Computed values

Rb₃P₂Cl₉ (P3̄m1)
functional: r2SCAN+rVV10 shifted to the HSE06 gap
calculated onset above band gap: 0.10 eV
onset of direct absorption at 10 per μm: 2.94 eV
direct absorption at 589 nm: 0.00 per μm
efficiency of an ideal solar cell 0.5 μm thick by direct absorption: 9.4 %

BeIn₂Se₄ (I4̄)
functional: r2SCAN+rVV10 shifted to the HSE06 gap
calculated onset above band gap: 0.04 eV
onset of direct absorption at 10 per μm: 3.17 eV
direct absorption at 589 nm: 0.00 per μm
efficiency of an ideal solar cell 0.5 μm thick by direct absorption: 17.1 %

Rb₂Yb₂SbP (P4mm)
functional: r2SCAN+rVV10 shifted to the HSE06 gap
calculated onset above band gap: 0.14 eV
onset of direct absorption at 10 per μm: 1.91 eV
direct absorption at 589 nm: 16 per μm
efficiency of an ideal solar cell 0.5 μm thick by direct absorption: 25.9 %

KAg2VCl6 (R3)
functional: r2SCAN+U+rVV10 shifted to the HSE06 gap
calculated onset above band gap: 0.04 eV
onset of direct absorption at 10 per μm: 4.49 eV
direct absorption at 589 nm: 0.00 per μm
efficiency of an ideal solar cell 0.5 μm thick by direct absorption: 12.4 %

Tl₃In₂Br₅ (C2/m)
functional: r2SCAN+rVV10 shifted to the HSE06 gap
calculated onset above band gap: 0.04 eV
onset of direct absorption at 10 per μm: 3.10 eV
direct absorption at 589 nm: 0.00 per μm
efficiency of an ideal solar cell 0.5 μm thick by direct absorption: 18.8 %

CeOS (P4/nmm)
functional: r2SCAN shifted to the HSE06 gap
calculated onset above band gap: 0.10 eV
onset of direct absorption at 10 per μm: 1.27 eV
direct absorption at 589 nm: 43 per μm
efficiency of an ideal solar cell 0.5 μm thick by direct absorption: 28.1 %

Cs3Bi2PuS6 (C2/m)
functional: r2SCAN+rVV10 shifted to the HSE06 gap
calculated onset above band gap: 0.87 eV
onset of direct absorption at 10 per μm: 4.07 eV
direct absorption at 589 nm: 0.00 per μm
efficiency of an ideal solar cell 0.5 μm thick by direct absorption: 4.1 %

CdIn₂F₄ (I4/mmm)
functional: r2SCAN+rVV10 shifted to the HSE06 gap
calculated onset above band gap: 0.82 eV
onset of direct absorption at 10 per μm: 2.48 eV
direct absorption at 589 nm: 5.3 per μm
efficiency of an ideal solar cell 0.5 μm thick by direct absorption: 11.5 %

trirutile V₂WO₆
functional: r2SCAN+U shifted to the HSE06 gap
calculated onset above band gap: 0.13 eV
onset of direct absorption at 10 per μm: 2.53 eV
direct absorption at 589 nm: 0.00 per μm
efficiency of an ideal solar cell 0.5 μm thick by direct absorption: 15.1 %

Rb₂LiAlSb₂ (Ibam)
functional: r2SCAN+rVV10 shifted to the HSE06 gap
calculated onset above band gap: 0.32 eV
onset of direct absorption at 10 per μm: 2.62 eV
direct absorption at 589 nm: 0.97 per μm
efficiency of an ideal solar cell 0.5 μm thick by direct absorption: 17.6 %

Ga₂V₃O₈ (C2/c)
functional: r2SCAN+U shifted to the HSE06 gap
calculated onset above band gap: 0.16 eV
onset of direct absorption at 10 per μm: 2.23 eV
direct absorption at 589 nm: 4.6 per μm
efficiency of an ideal solar cell 0.5 μm thick by direct absorption: 20.2 %